DFT results

r2SCAN with HSE06 band edges run on Bi₄Cu₄S₉ in Pnma, Se incorporated on the S sublattice, site 4c at 0.03 0.25 0.88, in the growth that favours it most finished: formation energy (charge 0, Fermi level at VBM) = 0.07 eV
r2SCAN with HSE06 band edges run on ordered Mg₀.₂₅Hg₀.₂₅Zn₀.₅S in I4̄2m, Al incorporated on the Mg sublattice, in the growth that favours it most finished: formation energy (charge +1, Fermi level at VBM) = -1.49 eV, formation energy (charge 0, Fermi level at VBM) = 1.16 eV, formation energy (charge -1, Fermi level at VBM) = 4.32 eV
r2SCAN+rVV10 with HSE06 band edges run on Zn₃Te₂Se in Cc, Li incorporated on the Zn sublattice, site 4a at 0 0.08 0, in the growth that favours it most finished: formation energy (charge 0, Fermi level at VBM) = 0.95 eV, formation energy (charge -1, Fermi level at VBM) = 1.01 eV
r2SCAN with HSE06 band edges run on Au₂O₃ in Fdd2, C incorporated on the O sublattice, site 16b at 0.02 0.33 0.13, in equilibrium with the phases into which the crystal would decompose (remark: further charges may be stable) finished: formation energy (charge 0, Fermi level at VBM) = 6.80 eV, formation energy (charge -1, Fermi level at VBM) = 8.88 eV
r2SCAN with HSE06 band edges run on ScAlCO in P6₃mc, vacancy on the Al sublattice, in the growth that favours it most (remark: further charges may be stable) finished: formation energy (charge -3, Fermi level at VBM) = 8.83 eV
r2SCAN with HSE06 band edges run on LuBiO₃ in Pnma, Ni incorporated on the Lu sublattice, in the growth that favours it most finished: formation energy (charge 0, Fermi level at VBM) = 1.36 eV, formation energy (charge -1, Fermi level at VBM) = 1.97 eV, formation energy (charge -2, Fermi level at VBM) = 5.36 eV
r2SCAN with HSE06 band edges run on ordered Hf₀.₇₅Zr₀.₂₅O₂ in P1̄, interstitial H, in the growth that favours it most finished: formation energy (charge +1, Fermi level at VBM) = -1.76 eV, formation energy (charge -1, Fermi level at VBM) = 5.94 eV
r2SCAN+rVV10 with HSE06 band edges run on KCuS in Pnma, interstitial H, in the growth that favours it most finished: formation energy (charge +1, Fermi level at VBM) = 0.68 eV, formation energy (charge 0, Fermi level at VBM) = 1.53 eV, formation energy (charge -1, Fermi level at VBM) = 3.34 eV
r2SCAN with HSE06 band edges run on Zr3TiO8 in I-42m, F on O's site, site 8i at 0.21 0.21 0.16, in the growth that favours it most (remark: further charges may be stable) finished: formation energy (charge +1, Fermi level at VBM) = -3.53 eV, formation energy (charge 0, Fermi level at VBM) = 0.62 eV
r2SCAN with HSE06 band edges run on LaCuSe₂ in P2₁/c, Cu-on-La antisite defect, in the growth that favours it most finished: formation energy (charge -1, Fermi level at VBM) = 1.91 eV, formation energy (charge -2, Fermi level at VBM) = 2.69 eV, formation energy (charge -4, Fermi level at VBM) = 7.00 eV
r2SCAN with HSE06 band edges run on BaGeTeO₆ in P312, Sb incorporated on the Te sublattice, in the growth that favours it most (remark: further charges may be stable) finished: formation energy (charge +1, Fermi level at VBM) = 1.86 eV, formation energy (charge 0, Fermi level at VBM) = 1.70 eV, formation energy (charge -1, Fermi level at VBM) = 3.54 eV
r2SCAN+rVV10 with HSE06 band edges run on Sn3F8 in P21/c, Cl on F's site, site 4e at 0.31 0.04 0.14, in the growth that favours it most (remark: further charges may be stable) finished: formation energy (charge 0, Fermi level at VBM) = 0.50 eV